First-principles data

crystal & space group & method & volume-normalised absorption cross-section of a small spherical particle in water over 400–700 nm [μm²/μm³] & volume-normalised absorption cross-section of a small spherical particle in water over 700–1350 nm [μm²/μm³] \\
\hline
Sr4Pd2Ag3 & C2/m & r²SCAN & 40 & 6.8 \\
LaY5In6 & Immm & r²SCAN & 15 & 3.7 \\